First-principles data

Calculations on B2TiW in Amm2 with r2SCAN yield an elongation of the equilibrium crystal shape of 1.03, a flatness of the crystal's equilibrium form of 1.07, an area fraction of the dominant facet family in the Wulff shape of 49.7 %, an average surface energy of the equilibrium crystal shape of 3.54 J/m2, a ΔEf (5 nm particle) of -0.538 eV per atom and a Wulff shape sphericity Ψ of 0.94.
Calculations on Sc3AlO6 in R-3 with r2SCAN yield an elongation of the equilibrium crystal shape of 1, a flatness of the crystal's equilibrium form of 1.01 and a ΔEf (5 nm particle) of -3.584 eV per atom.
Calculations on strontia (SrO) in P63/mmc with r2SCAN yield an elongation of the equilibrium crystal shape of 1, a flatness of the crystal's equilibrium form of 1.1, an area fraction of the dominant facet family in the Wulff shape of 39 %, an average surface energy of the equilibrium crystal shape of 0.64 J/m2, a ΔEf (5 nm particle) of -2.777 eV per atom and a Wulff shape sphericity Ψ of 0.86.
Calculations on YCu3O4 in Pm-3n with r2SCAN yield an elongation of the equilibrium crystal shape of 1, a flatness of the crystal's equilibrium form of 1, an average surface energy of the equilibrium crystal shape of 0.931 J/m2, a ΔEf (5 nm particle) of -1.542 eV per atom and a Wulff shape sphericity Ψ of 0.95.